Formula; Symmetry; Case; Functional; Remark; Result
LiTlS; P4/nmm; Ni on Li's site; r²SCAN+rVV10 with HSE06 band edges; -; "ε(2+/+) − Ev 0.32 eV; Ec − ε(2+/+) 1.19 eV; ε(+/0) − Ev 1.13 eV; donor ionization energy (+/0) 0.38 eV; acceptor ionization energy (0/-) 1.49 eV; Ec − ε(0/-) 0.02 eV"
trigonal InScAg2O4; No. 164; N atom occupying an O lattice site (NO), Wyckoff 2d, x = 1/3, y = 2/3, z = 0.41; r²SCAN with HSE06 band edges; further charges may be stable; "acceptor ionization energy (0/-) 0.80 eV; Ec − ε(0/-) 1.38 eV"